- magnesium orthostannate (C2/m): MACE-MPA-0 (machine-learned potential) conventional cell volume (14 atoms) 167.2 Å³
- cubic yttrium oxide (Ia-3): PBEsol unit-cell volume 1172 Å³, number of atoms in the cell 80
- Hf<sub>2</sub>ZrTiO<sub>8</sub> (P2): MACE-MPA-0 (machine-learned potential) cell volume 165.8 Å³, number of formula units Z 1, volume per atom 13.82 Å³
- NaCaLuF6 (P3): PBEsol unit cell volume 106.2 Å³, number of formula units Z 1, volume per atom 11.80 Å³
- Co2NiSi6 (Fmmm): PBEsol volume of the conventional unit cell (36 atoms) 457.4 Å³
- Zr<sub>3</sub>TaSi<sub>4</sub> (Pm): r²SCAN-L cell volume V 135.5 Å³, number of formula units Z 1
- zinc selenate (Pnma): r²SCAN+rVV10 cell volume V 293.0 Å³, number of formula units Z 4, volume per atom 12.21 Å³
- Rb<sub>2</sub>MgSiSe<sub>4</sub> (Fddd): r²SCAN+rVV10 unit cell volume (64 atoms) 1986 Å³
- BaPdGe<sub>2</sub> (R-3m): r2SCAN cell volume (hexagonal axes, Z = 3) 286.8 Å³
- niobium arsenide (I4<sub>1</sub>md): MACE-MPA-0 (machine-learned potential) unit cell volume (8 atoms) 139.6 Å³
- zinc-blende BeS (F-43m): PBE0 volume of the unit cell 114.4 Å³, number of formula units Z 4, volume per atom 14.30 Å³
- Sr<sub>5</sub>Si<sub>4</sub> (C2/m): r²SCAN+D3(BJ)-ATM volume of the conventional unit cell 521.7 Å³, number of formula units Z 2